- Hg2Mg4SeTe5 (P3m1): PET-OMat-S (machine-learned potential) unit-cell volume 410.5 Å³, number of formula units Z 1, volume per atom 34.21 Å³
- Rb3Sm2TmTe6 (C2/m): r2SCAN+rVV10 unit-cell volume (24 atoms) 893.3 Å³, volume per atom 37.22 Å³
- Ti2Pt2GeSn (R3m): LDA unit-cell volume (hexagonal axes) 323.1 Å³, number of atoms in the cell 18
- LiAg5F6 (C2/m): r2SCAN unit-cell volume (24 atoms) 318.7 Å³, volume per atom 13.28 Å³
- PtCu2Al3 (P4/mmm): PBEsol unit-cell volume (Z = 1) 81.04 Å³, volume per atom 13.51 Å³
- CePdGa6 (P4/mmm): PBEsol unit-cell volume 144.9 Å³, number of formula units Z 1, volume per atom 18.12 Å³
- SrNiAl2 (Cmcm): PBEsol unit-cell volume 323.5 Å³, number of atoms in the cell 16
- RbAuO2 (Cmcm): PBEsol unit-cell volume 346.7 Å³, number of atoms in the cell 16
- Hf2BBi (P63/mmc): r2SCAN+rVV10 unit-cell volume 151.9 Å³, number of atoms in the cell 8
- FeNi4P (Pmn21): r2SCAN unit-cell volume 129.6 Å³, number of atoms in the cell 12
- RuNb38O39 (Pmmm): r2SCAN unit-cell volume 971.9 Å³, number of atoms in the cell 78, volume per atom 12.46 Å³
- Cs2Zn3N2S (Pc): r2SCAN unit-cell volume (Z = 2) 402.6 Å³, volume per atom 25.16 Å³
- SrPtSi3 (I4mm): PET-OMat-S (machine-learned potential) unit-cell volume 188.3 Å³, number of atoms in the cell 10
- Pt4NiAl5 (P3m1): SevenNet-l3i5 (machine-learned potential) unit-cell volume (10 atoms) 168.9 Å³
- Li2Al (Cmcm): PBE unit-cell volume 197.2 Å³, number of atoms in the cell 12, volume per atom 16.43 Å³
- Cd3Zn2S2Te3 (R3m): Stillinger-Weber (force field) unit-cell volume (hexagonal axes, 30 atoms) 826.3 Å³
- Zr3NbN4 (I4/mmm): PBE unit-cell volume (32 atoms) 377.4 Å³
- Ba10CaLa (I4/mmm): rMS-RPBEl unit-cell volume 1504 Å³, number of atoms in the cell 24
- Y3CNF2 (R3m): r2SCAN unit-cell volume (hexagonal axes, Z = 3) 310.0 Å³, volume per atom 14.76 Å³
- Ba24HfSn7O40 (I-4m2): HSE06 unit-cell volume (144 atoms) 2665 Å³
- Zr4CN3 (Pm-3m): r2SCAN unit-cell volume (Z = 1) 98.40 Å³, volume per atom 12.30 Å³
- tetragonal rutile VO2: GAM unit-cell volume 61.15 Å³, number of atoms in the cell 6
- In2B2Sb3As (P3m1): r2SCAN+rVV10 unit-cell volume (8 atoms) 194.2 Å³
- YWN2 (P-1): r2SCAN+rVV10 unit-cell volume (Z = 4) 188.3 Å³